Calculated properties

- Mn-Fe-Ni compound MnFeNi$_2$ (Pmmm): MEAM (force field) conventional cell volume 46.40 Å³, number of atoms in the cell 4
- PtTl3I (Pm-3m): r2SCAN+rVV10 conventional cell volume 152.9 Å³, number of atoms in the cell 5, volume per atom 30.58 Å³
- orthorhombic SnS (Pnma): PET-MAD (a learned potential that was trained on r2SCAN), at its own relaxed structure and not DFT's conventional cell volume 202.6 Å³, number of formula units Z 4, volume per atom 25.32 Å³
- beta-Ga2O3 (C2/m): optB86b-vdW conventional cell volume (Z = 4) 215.0 Å³
- zirconium selenide ZrSe (P6$_3$/mmc): GGA-PBEsol conventional cell volume 77.09 Å³, number of formula units Z 2
- TiVCP (P$\bar{3}$m1): r²SCAN conventional cell volume 94.00 Å³, number of atoms in the cell 8
- zirconium nickel arsenide ZrNi$_5$As (P4/mmm): vdW-DF2 conventional cell volume 102.6 Å³, number of formula units Z 1
- Mg2ZnO3 (Cmc21): r²SCAN conventional cell volume (Z = 4) 283.2 Å³
- tantalum tin boride Ta$_2$SnB (P6$_3$/mmc): r²SCAN conventional cell volume (8 atoms) 129.2 Å³
- rubidium silver oxide RbAg$_3$O$_2$ (P$\bar{3}$m1): MACE-MPA-0 (machine-learned potential) conventional cell volume 150.2 Å³, number of formula units Z 1, volume per atom 25.04 Å³
- PdPt2Ni8 (C2/m): SevenNet-0 (machine-learned potential) conventional cell volume (Z = 2) 267.7 Å³
- Li$_6$AsSb (P$\bar{6}$m2): GGA-PBEsol conventional cell volume 140.2 Å³, number of formula units Z 1, volume per atom 17.52 Å³